Simulation summary

At the HSE level, LiBTe2 (space group I-42d) shows a heat of formation of -0.28 eV/atom.
At the r2SCAN+rVV10 level, ScTe (space group P63/mmc) shows a heat of formation of -1.34 eV/atom.
According to r²SCAN, cubic Ti3Al (trititanium aluminide) (space group Pm-3n) has a heat of formation of -0.23 eV/atom. As measured, Ti3Al (P63/mmc) has a formation enthalpy of -23.5 kcal/mol (298 K).
At the r²SCAN level, hexagonal In3Hg2AuLi3 (space group P-62m) shows a heat of formation of -0.36 eV/atom.
At the r²SCAN level, monoclinic Ga4Nb3Zr2 (space group P21/c) shows a heat of formation of -0.58 eV/atom.
According to r2SCAN+U, 2H-BaCoO3 (space group P63/mmc) has a heat of formation of -1.96 eV/atom.
According to r2SCAN+rVV10, CsPbYI6 (space group P312) has a heat of formation of -1.34 eV/atom.
According to GGA-PBEsol, tetragonal CuIrMg4 (space group I422) has a heat of formation of -0.24 eV/atom.
At the r2SCAN+rVV10 level, hexagonal Pd2NpSb (space group P63/mmc) shows a heat of formation of -0.73 eV/atom.
According to SevenNet-l3i5 (machine-learned potential), tetragonal HfNi2Ge2 (space group I4/mmm) has a heat of formation of -0.49 eV/atom.
According to r2SCAN+D3(BJ), monoclinic HfBaSb2O8 (space group C2/m) (remark: doubtful: it includes the strain energy of another functional's geometry) has a heat of formation of -2.27 eV/atom.
According to r²SCAN, Gd2O2(CN2) (space group P63/mmc) has a heat of formation of -2.31 eV/atom.